MnAl3 (Pm-3m, #221), (110) surface plane
functional: r²SCAN
γ_surf: 1.19 J/m²

cubic GaP(110)/orthorhombic ZnSiN2(010)
functional: r²SCAN+rVV10 with HSE06 band edges
valence-band edge of the film above that of the substrate: 1.58 eV
conduction-band edge of the film above that of the substrate: -1.09 eV